Computed values

Cu2InAlSe4 [I-4] was studied in r²SCAN+D3(BJ)-ATM, where its volume of the unit cell equals 364.3 Å³, its number of atoms in the cell equals 16 and its volume per atom equals 22.77 Å³.
Within DFT (PBEsol), yttrium monosilicide [#11] is found to have a unit cell volume of 84.26 Å³ and a number of atoms in the cell of 4.
Within PBE0, CsCl-type magnesium oxide is found to have a unit cell volume of 17.98 Å³, a number of atoms in the cell of 2 and a volume per atom of 8.990 Å³.
Within r²SCAN+rVV10, BaIn$_{2}$P$_{2}$ [#194] is found to have a cell volume of 277.2 Å³ and a number of formula units Z of 2.
RbNa2CoO4 [I-42m] was studied in DFT (PBE), where its volume of the unit cell equals 257.0 Å³ and its number of atoms in the cell equals 16.
Within r2SCAN meta-GGA, BrCoI [#9] is found to have a unit cell volume (12 atoms) of 411.7 Å³.
Within DFT (PBEsol), K$_{2}$SeSnTe [#11] is found to have a volume of the unit cell (Z = 2) of 382.2 Å³.
Rb2PbO3 [Cmc21] was studied in DFT (PBE), where its volume of the unit cell equals 513.0 Å³, its number of atoms in the cell equals 24 and its volume per atom equals 21.37 Å³.